tetragonal Sr-Cu-Ga-Sn compound Sr₂Cu₃GaSn₄ [P4̄m2] was studied in r²SCAN, where its electrons per atom (filled shells, Sn 5s) equals 1.5, its band centre from the Fermi level (filled shells, Sn 5s) equals -7.47 eV, its electrons per atom (filled shells, Sn 5p) equals 3.2 and its band centre from the Fermi level (filled shells, Sn 5p) equals -2.79 eV. Within r2SCAN+U, SrFe(TeO3)2 [C2/c] is found to have an electrons per atom (filled shells, Fe 3d) of 6.2, a band centre from the valence band top (filled shells, Fe 3d) of -3.33 eV, an electrons per atom (filled shells, Te 5s) of 1.3, a band centre from the valence band top (filled shells, Te 5s) of -9.38 eV, an electrons per atom (filled shells, Te 5p) of 2.0 and a band centre from the valence band top (filled shells, Te 5p) of -5.35 eV. C12H12B2N4 [P21/c] was studied in r2SCAN+rVV10, where its electrons per atom (filled shells, N 2p) equals 4.0 and its band centre from the valence band top (filled shells, N 2p) equals -5.66 eV. Within r²SCAN, trigonal La₂Au₂SnSi (lanthanum gold tin silicide) [P3m1] is found to have an electrons per atom (filled shells, Sn 5s) of 1.4, a band centre from the Fermi level (filled shells, Sn 5s) of -7.74 eV, an electrons per atom (filled shells, Sn 5p) of 3.1, a band centre from the Fermi level (filled shells, Sn 5p) of -2.42 eV, an electrons per atom (filled shells, Si 3p) of 3.2 and a band centre from the Fermi level (filled shells, Si 3p) of -2.53 eV. hexagonal C₃H₁₆F₇N [P6₃] was studied in r2SCAN+rVV10, where its electrons per atom (filled shells, C 2p) equals 3.2, its band centre from the valence band top (filled shells, C 2p) equals -1.77 eV, its electrons per atom (filled shells, H 1s) equals 0.6, its band centre from the valence band top (filled shells, H 1s) equals -3.54 eV, its electrons per atom (filled shells, N 2p) equals 3.8 and its band centre from the valence band top (filled shells, N 2p) equals -5.07 eV. Within r²SCAN, Li2TlAlO4 [I-42m] is found to have an electrons per atom (filled shells, O 2p) of 5.1 and a band centre from the valence band top (filled shells, O 2p) of -1.48 eV. monoclinic C₆H₆NNaO₃S [P2₁/c] was studied in r2SCAN+rVV10, where its electrons per atom (filled shells, C 2p) equals 2.9, its band centre from the valence band top (filled shells, C 2p) equals -5.04 eV, its electrons per atom (filled shells, O 2p) equals 4.9, its band centre from the valence band top (filled shells, O 2p) equals -3.92 eV, its electrons per atom (filled shells, N 2p) equals 4.1 and its band centre from the valence band top (filled shells, N 2p) equals -5.37 eV. Within r²SCAN, Zr2Au [I4/mmm] is found to have an electrons per atom (filled shells, Zr 4d) of 3.1, a band centre from the Fermi level (filled shells, Zr 4d) of -1.77 eV, an electrons per atom (filled shells, Au 5d) of 9.5 and a band centre from the Fermi level (filled shells, Au 5d) of -5.33 eV. Within r²SCAN, hexagonal Sc-Ru-In compound Sc₆RuIn₂ [P6̄2m] is found to have an electrons per atom (filled shells, In 5p) of 2.8 and a band centre from the Fermi level (filled shells, In 5p) of -1.84 eV. Within r²SCAN, monoclinic VMn₃P₄ (vanadium manganese phosphide) [Pm] is found to have an electrons per atom (filled shells, V 3d) of 4.1, a band centre from the Fermi level (filled shells, V 3d) of -2.29 eV, an electrons per atom (filled shells, Mn 3d) of 5.8, a band centre from the Fermi level (filled shells, Mn 3d) of -2.86 eV, an electrons per atom (filled shells, P 3p) of 3.7 and a band centre from the Fermi level (filled shells, P 3p) of -4.38 eV. Within r²SCAN, tetragonal Zn-Ga compound Zn₅Ga₄ [I4/mmm] is found to have an electrons per atom (filled shells, Zn 3d) of 10, a band centre from the Fermi level (filled shells, Zn 3d) of -7.83 eV, an electrons per atom (filled shells, Ga 4s) of 1.3, a band centre from the Fermi level (filled shells, Ga 4s) of -6.23 eV, an electrons per atom (filled shells, Ga 4p) of 2.4 and a band centre from the Fermi level (filled shells, Ga 4p) of -4.43 eV. Within r²SCAN, α-strontium pyrovanadate [P1̄] is found to have an electrons per atom (filled shells, V 3d) of 3.0, a band centre from the valence band top (filled shells, V 3d) of -2.85 eV, an electrons per atom (filled shells, O 2p) of 4.9 and a band centre from the valence band top (filled shells, O 2p) of -1.80 eV.